crystal & symmetry & system & theory & remark & result \\
\hline
Ba6ZnSnO2 (010) surface & Imm2 & - & RPBE & - & adsorption energy of N by RPBE -0.75 eV \\
Y2RuPt3Si4 & P-4m2 & - & r²SCAN & - & elastic constant (C11) 276 GPa; elastic constant (C12) 115 GPa; elastic constant (C13) 132 GPa; elastic constant (C33) 261 GPa; elastic constant (C44) 78.0 GPa; elastic constant (C66) 88.0 GPa \\
Zr3Mn2Fe & P4/mmm & - & r²SCAN & - & plasma frequency 4.78 eV; rms Fermi velocity 4.09 ×10⁵ m/s; resistivity times mean free path 9.47 ×10⁻¹⁶ Ω m²; lowest plasma frequency 3.77 eV; highest plasma frequency 5.21 eV; resistivity times mean free path along best axis 8.03 ×10⁻¹⁶ Ω m² \\
Mg2AgAl & P63/mmc & - & EAM (force field) & - & lowest optical phonon at the zone centre (negative if imaginary) -71.10 cm⁻¹ \\
CsRb2PaCl8 & P2/m & - & r2SCAN+rVV10 & - & field gradient Vzz (Cs) -13.8 ×10²¹ V/m²; field gradient's asymmetry (Cs) 0.43; quadrupole coupling size (Cs) 1.15 MHz; highest NQR line (Cs) 0.241 MHz; field gradient Vzz (Rb) 5.33 ×10²¹ V/m²; field gradient's asymmetry (Rb) 0.55 \\
ordered ScIrGa0.5Al1.5 & Cm & - & r²SCAN & - & interband ε2 (0.5 eV) 48; interband ε2 (0.75 eV) 38; interband ε2 (1 eV) 33; interband ε2 (1.25 eV) 26; interband ε2 (1.5 eV) 25; interband ε2 (2 eV) 16 \\
Ba2Nb6O15(TeO3)2 & C2/m & - & r2SCAN + SOC & - & r2SCAN gap with the coupling 2.73 eV \\
Rb3Sr2PaO6 & C2/m & - & r²SCAN & - & energy above hull 0.0 meV/atom; cohesive energy 5.23 eV/atom; density 5.53 g/cm³; formation energy with spin-orbit coupling -2.797 eV/atom \\
Mo3Al8 & C2/m & free holes & r2SCAN + SOC & The undoped crystal's own electrons and holes change the coefficient by 10 μV/K or more up to 10²⁰ per cm³ at 300 K, up to 10²¹ at 600 K and up to 10²¹ at 900 K, and the second set's often at heavier doping and lower temperature too. Those values, of which some even have their sign reversed, hang on the overlap, and on giving electrons and holes the same relaxation time. HSE06 gives these bands a gap of 0.18 eV & highest power factor over relaxation time (300 K) 6.4 ×10¹⁰ W/(m K² s); highest power factor over relaxation time (600 K) 14 ×10¹⁰ W/(m K² s); highest power factor over relaxation time (900 K) 9.0 ×10¹⁰ W/(m K² s) \\
C16H8O8Th & C2/c & - & r2SCAN+rVV10 & - & elastic constant (C11) 105 GPa; elastic constant (C12) 34.7 GPa; elastic constant (C13) 21.1 GPa; elastic constant (C22) 43.7 GPa; elastic constant (C23) 5.6 GPa; elastic constant (C33) 26.5 GPa \\
ordered In0.5Al0.25Ga0.25Se & P1 & +1.6% (001) biaxial strain & r²SCAN & - & mean electronic relative permittivity 8.156; long-wavelength refractive index (mean over directions) 2.856 \\
MnSi2B2O8 & P-1 & - & PBEsol+DMFT at 600 K & - & magnetic ions' share of the states at the poorer edge of the gap by DMFT, taken as 0 if there is no gap or a wide band sets it 78 % \\